{"compound": "Cs6SI2Cl2", "space_group": "C2/m, monoclinic", "method": "r²SCAN with spin–orbit coupling", "valence-band spin splitting [meV]": 0.00, "linear spin-splitting coefficient for holes [eV Å]": 0.00, "spin-splitting energy ΔE (CB) [meV]": 0.00, "linear spin-splitting coefficient of the conduction band [eV Å]": 0.00}